Simulation summary

CdZn5S4Se2 (P3m1) / optB86b-vdW / hole mass (harmonic mean over directions): 0.417 m_e
C6N6S3 (P21), at 2 GPa / r2SCAN+D3(BJ) / hole mass (harmonic mean over directions): 2.584 m_e
monoclinic InGa2AlP3Sb (Cm, No. 8) / r2SCAN / hole mass (harmonic mean over directions): 0.241 m_e / highest zone-centre vibration of the computed cell: 391.7 cm⁻¹ / energy of mixing from In3AlP3Sb and Ga3AlP3Sb in the R3m structure: 14.86 meV/atom
tetragonal Zr3GeO8 (I-42m, No. 121), pressure: 4.5 GPa / TASK / hole mass (harmonic mean over directions): 2.275 m_e
Sr2AlNbO6 (Fm-3m), +2.25% biaxial strain in the (111) plane / r2SCAN+rVV10 (remark: doubtful: the result may have an error that comes from the set-up or the analysis) / hole mass (harmonic mean over directions): 1.244 m_e
tetragonal Cd5SSe4 (I-4, No. 82) / PBEsol / hole mass (harmonic mean over directions): 0.159 m_e / shear modulus (Hill average): 15.85 GPa / Young's modulus (Hill average): 43.31 GPa / elastic constant C11: 70.92 GPa / elastic constant C12: 42.71 GPa
cubic LiAg3ZrSe4 (P-43m, No. 215) / PBEsol / hole mass (harmonic mean over directions): 0.570 m_e / shear modulus (Hill average): 14.90 GPa / Young's modulus (Hill average): 39.20 GPa / elastic constant C11: 64.27 GPa / elastic constant C12: 20.96 GPa
Cu3PS4 (I-42m) / PBEsol / hole mass (harmonic mean over directions): 0.390 m_e / shear modulus (Hill average): 37.40 GPa / Young's modulus (Hill average): 99.16 GPa / elastic constant C11: 127.4 GPa / elastic constant C12: 76.82 GPa
monoclinic Sr4Y3Sc5O16 (Pm, No. 6) / HSE12s / hole mass (harmonic mean over directions): 2.030 m_e / energy of mixing from SrY2O4 and SrSc2O4 in the Pnma structure: 19.52 meV/atom
trigonal CsGaCdCl6 (P312, No. 149) / r2SCAN (remark: doubtful) / hole mass (harmonic mean over directions): 3.205 m_e
tetragonal CuAgCdSnS4 (I-4, No. 82) / HSE06 / hole mass (harmonic mean over directions): 0.392 m_e / energy of mixing from Cu2CdSnS4 and Ag2CdSnS4 in the I-42m structure: 1.551 meV/atom
NaLiBeGeSe4 (I-4), -0.5% uniaxial strain along [001] / revTPSS / hole mass (harmonic mean over directions): 0.661 m_e / energy relative to the unstrained cell: 0.051 meV/atom / uniaxial stress, positive in tension: -0.064 GPa
triclinic C4H8N10O8 (P-1, No. 2) / rVV10 (remark: doubtful) / hole mass (harmonic mean over directions): 5.136 m_e
monoclinic In3AlP2Sb2 (C2, No. 5) / r2SCAN / hole mass (harmonic mean over directions): 0.123 m_e / energy relative to the Cmm2 order: 6.844 meV/atom
W2Mo2Se3Te5 (P3m1), -1.5% biaxial strain in the (0001) plane / rev-vdW-DF2 (remark: doubtful) / hole mass (harmonic mean over directions): 3.557 m_e
monoclinic Au2SiSe3 (Cc, No. 9) / r2SCAN+SOC / hole mass (harmonic mean over directions): 0.620 m_e
monoclinic CaPbTeBr2 (P2/m, No. 10) / LDA (VWN) / hole mass (harmonic mean over directions): 0.749 m_e
orthorhombic Cs4Ag2AsSb (Amm2, No. 38) / PBEsol / hole mass (harmonic mean over directions): 1.069 m_e
rhombohedral Zn2SnSiO6 (R3, No. 146) / PBEsol / hole mass (harmonic mean over directions): 2.333 m_e / shear modulus (Hill average): 101.9 GPa / Young's modulus (Hill average): 264.3 GPa / elastic constant C11: 397.6 GPa / elastic constant C12: 170.1 GPa
tetragonal CaAl2S4 (I422, No. 97) / PBEsol+SOC (remark: doubtful) / hole mass (harmonic mean over directions): 1.086 m_e
triclinic Ba2Se3S (P1, No. 1) / mBEEF / hole mass (harmonic mean over directions): 1.306 m_e
rhombohedral Mg6HgSe3Te4 (R3m, No. 160) / r2SCAN / hole mass (harmonic mean over directions): 0.301 m_e
monoclinic C24H28N2O4 (C2/c, No. 15) / r2SCAN+D3(BJ) (remark: doubtful) / hole mass (harmonic mean over directions): 4.149 m_e
orthorhombic AlO (Imm2, No. 44), -3% isotropic strain within the (010) plane / PBEsol / hole mass (harmonic mean over directions): 1.264 m_e / energy relative to the unstrained cell: 21.22 meV/atom / mean in-plane stress, positive in tension: -7.708 GPa